DFT results

Task: estimate the r²SCAN with spin–orbit coupling result for BiOS (I4/mmm) (remark: The undoped crystal's own electrons and holes change the coefficient by 10 μV/K or more up to 10¹⁹ per cm³ at 600 K and up to 10²⁰ at 900 K, and the second set's often at heavier doping and lower temperature too. Those values hang on the gap, and on giving electrons and holes the same relaxation time. r2SCAN usually makes a gap too narrow. HSE06 gives these bands a gap of 0.92 eV).
Answer: thermopower S (undoped, T = 300 K) -40 uV/K, thermopower S (undoped, T = 600 K) -26 uV/K and thermopower S (undoped, T = 900 K) -21 uV/K

Task: estimate the r²SCAN with spin–orbit coupling result for MgP2 (P43212).
Answer: undoped a-axis Seebeck coefficient at 900 K -555 uV/K and intrinsic Seebeck coefficient along the c axis at 900 K -256 uV/K